{"formula": "C18H10F2N2Te4", "sg": "P-1", "xc": "r2SCAN-L", "remark": "doubtful: it includes the strain energy of another functional's geometry", "formation energy per atom [eV/atom]": -0.06}
{"formula": "Ag2BeSiSe4", "sg": "I-4", "case": "silicon vacancy", "xc": "HSE06", "transition level ε(+/2+) measured from the VBM [eV]": 0.69, "transition level ε(+/2+) measured down from the CBM [eV]": 1.75, "transition level ε(0/+) measured from the VBM [eV]": 0.70, "transition level ε(0/+) measured down from the CBM [eV]": 1.74, "transition level ε(4-/3-) measured from the VBM [eV]": 2.37, "transition level ε(4-/3-) measured down from the CBM [eV]": 0.07}
{"formula": "PtSeS", "sg": "C2/m", "xc": "r2SCAN+rVV10", "Vzz at the Se nucleus [×10²¹ V/m²]": -5.99, "asymmetry parameter η of the Se EFG tensor": 0.11, "Vzz at the S nucleus [×10²¹ V/m²]": -7.05, "asymmetry parameter η of the S EFG tensor": 0.04, "magnitude of the S quadrupole coupling constant [MHz]": 11.8, "position of the highest-frequency peak in the sulfur NQR spectrum [MHz]": 5.92}
{"formula": "Pm6NiSi2S14", "sg": "P3", "xc": "r2SCAN", "remark": "4f levels left out", "formation energy relative to the convex hull [meV/atom]": 0.0, "ρ_calc [g/cm^3]": 4.74, "total moment (4f moments not included) [μB per formula unit]": 2}
{"formula": "Ag8SF6", "sg": "R-3", "xc": "r2SCAN with spin–orbit coupling", "remark": "The undoped crystal's own electrons and holes change the coefficient by 10 μV/K or more up to 10¹⁸ per cm³ at 300 K, up to 10²⁰ at 600 K and up to 10²⁰ at 900 K, and the second set's often at heavier doping and lower temperature too. Those values, of which some even have their sign reversed, hang on the gap, and on giving electrons and holes the same relaxation time. r2SCAN usually makes a gap too narrow. HSE06 gives these bands a gap of 1.08 eV", "intrinsic Seebeck coefficient along the a axis at 300 K [μV/K]": -299, "intrinsic Seebeck coefficient along the a axis at 600 K [μV/K]": -172, "intrinsic Seebeck coefficient along the a axis at 900 K [μV/K]": -140, "intrinsic c-axis thermopower at 300 K [μV/K]": -271, "intrinsic c-axis thermopower at 600 K [μV/K]": -175, "intrinsic c-axis thermopower at 900 K [μV/K]": -151}
{"formula": "Zr2PtZn16", "sg": "R3m", "xc": "r2SCAN", "reflection dip wavelength λ_dip [nm]": 510, "minimum reflectance of the dip [%]": 48}
{"formula": "Cu2In2SeS3", "sg": "C2", "case": "interstitial Zn", "xc": "a hydrogen-like model (on r2SCAN's band mass)", "remark": "a hydrogen-like estimate", "deepest defect transition level, from the nearer of the VBM and CBM [eV]": 0.04}
{"formula": "Zr2RuSi2", "sg": "C2/m", "xc": "r2SCAN", "remark": "metallic, and in good metals electrons carry most of the heat", "bulk/shear modulus ratio": 1.72, "P-wave velocity VP [km s⁻¹]": 6.71, "vt [km s⁻¹]": 3.84, "vm [km s⁻¹]": 4.27, "Debye temp. [K]": 495, "theoretical minimum κL [W/(m K)]": 1.2}